[derived from HSE06, and from the study of self-trapping (r2SCAN+rVV10, with the carrier's self-interaction removed), with any spin-orbit correction] BiSbClF7 [P-1]: calculated self-trapped electron level above the VBM (any SOC correction included in the gap) = 1.35 eV
[derived from HSE06, and from the study of self-trapping (r2SCAN, with the carrier's self-interaction removed), with any spin-orbit correction] Rb3Bi2(PO4)3 [C2/c]: calculated self-trapped electron level above the VBM (any SOC correction included in the gap) = 1.55 eV